DFT results

1. Sc2Se3 (No. 15), 600 K: r²SCAN median free path of the heat carriers 18 nm, v_median of heat-carrying phonons 2.4 km/s, median phonon scattering time for heat-carrying modes 6.7 ps
2. orthorhombic YGe(010)/orthorhombic AgCu2PS4(010) junction: r2SCAN+rVV10 shortest distance across the interface 2.38 Å, interface dipole Δ -2.64 eV
3. ordered Hf0.5Ti0.5Rh (No. 225): r²SCAN formation energy from the elements -0.80 eV per atom
4. C32H26P2O4 (P-1): rVV10 B0 15 GPa
5. amorphous Ge5Se24S71 (at.%): r2SCAN+rVV10 (remark: a learned potential made the glass; this method failed its lab check; its conductivities tend to be low) thermal conductivity at 600 K from Allen-Feldman theory 0.137 W/mK
6. AuHfF6 (No. 139): r²SCAN linear pressure coefficient of Eg -30.0 meV/GPa, calculated change in band gap per unit volumetric strain 2.02 eV, calculated rate of change of the minimum vertical gap with the natural logarithm of volume 1.80 eV, log-log slope of magnetic moment versus volume -0.04, inverse volume compressibility 67.3 GPa
7. Bi2CuIrO6 (P21/c): r²SCAN total magnetic moment per atom 0.00 μB/atom
8. Sc2Ni2In (No. 127): r²SCAN 3d orbital population per Sc atom (occupied states) 1.9, barycentre of the filled part of the Sc 3d band referenced to the Fermi energy -2.00 eV, 3d orbital population per Ni atom (occupied states) 8.9, barycentre of the filled part of the Ni 3d band referenced to the Fermi energy -1.85 eV, 5s orbital population per In atom (occupied states) 1.2, barycentre of the filled part of the In 5s band referenced to the Fermi energy -6.11 eV
9. K2Ti(IO3)6 (R-3), at 300 K: r²SCAN 50% quantile of the κL-weighted phonon frequency distribution for a 100 nm grain size 44 cm⁻¹, 90% quantile of the κL-weighted phonon frequency distribution for a 100 nm grain size 264 cm⁻¹
10. Zr3Ir2PdZn2Al (No. 38): r²SCAN density of states at the Fermi energy 0.67 per eV per atom
11. BaSiN2 (No. 64): r²SCAN electron effective mass m* 0.98 m_0
12. V12Fe5B2 (No. 65), element: B, hole: whole: r2SCAN, with a whole hole B K-edge XANES first-peak cross section (full core hole) 2.526 Mb